Computed values

r2SCAN run on tellurium(VI) oxide (P6₃22) finished: strongest infrared line = 698 cm-1, strongest infrared line's intensity = 1090 km/mol, total infrared intensity = 3594 km/mol, highest polar longitudinal frequency = 832 cm-1
r2SCAN run on Ba8SrB6N12 (Pm-3m) finished: strongest infrared line = 1644 cm-1, strongest infrared line's intensity = 10929 km/mol, total infrared intensity = 24444 km/mol, highest polar longitudinal frequency = 1726 cm-1
r2SCAN+rVV10 and r2SCAN run on In2Sn3F8 (C2/c) finished: strongest infrared line = 158 cm-1, strongest infrared line's intensity = 818 km/mol, total infrared intensity = 4251 km/mol, highest polar longitudinal frequency = 479 cm-1
r2SCAN+U and HSE06 run on Fe1 O4 Ru1 (P2₁/c) finished: strongest infrared line = 546 cm-1, strongest infrared line's intensity = 2673 km/mol, total infrared intensity = 13347 km/mol, highest polar longitudinal frequency = 781 cm-1
r2SCAN+rVV10 and r2SCAN run on K1 Sm1 Te2 (R3̄m) finished: strongest infrared line = 114 cm-1, strongest infrared line's intensity = 442 km/mol, total infrared intensity = 697 km/mol, highest polar longitudinal frequency = 170 cm-1
r2SCAN+U and HSE06 run on Cs2KCrF6 (Fm-3m) finished: strongest infrared line = 504 cm-1, strongest infrared line's intensity = 1437 km/mol, total infrared intensity = 2028 km/mol, highest polar longitudinal frequency = 565 cm-1
r2SCAN run on delafossite silver indium oxide finished: strongest infrared line = 364 cm-1, strongest infrared line's intensity = 1178 km/mol, total infrared intensity = 1960 km/mol, highest polar longitudinal frequency = 641 cm-1
r2SCAN run on tribarium tungstate (R3̄) finished: strongest infrared line = 317 cm-1, strongest infrared line's intensity = 3730 km/mol, total infrared intensity = 10386 km/mol, highest polar longitudinal frequency = 642 cm-1